{"formula": "Sn3GeO8", "sg": "Immm", "xc": "r2SCAN, Reuss's bound at 300 K", "bulk modulus in the Reuss approximation at room temperature from the r2SCAN meta-GGA [GPa]": 200.1}
{"formula": "GdNiAl2 intermetallic", "sg": "Cmcm, orthorhombic", "xc": "r2SCAN, Reuss's bound at 300 K", "bulk modulus in the Reuss approximation at room temperature from the r2SCAN meta-GGA [GPa]": 86.4}